[r²SCAN+rVV10] Ag2SbSe3 (Cmc21): energy above the convex hull = 123 meV per atom, atomisation energy per atom = 2.94 eV/atom, total density of states (TDOS) at EF = 0.63 per eV per atom, bare Sommerfeld coefficient = 8.82 mJ/(mol K²), crystallographic density Dx = 5.63 g/cm³, heat of formation with spin-orbit effects included = -0.065 eV/atom